First-principles data

Within HSE06 hybrid DFT, NbTe3O9 (Cc) is found to have a largest magnitude of the magnetisation integrated over one O-centred atomic sphere of 0.21 Bohr magnetons.